DFT results

When Cu1 Mg6 O8 Zn1 (P4/mmm) is calculated with r²SCAN (remark: has imaginary modes), the most negative vibrational frequency of the lattice is -546 1/cm.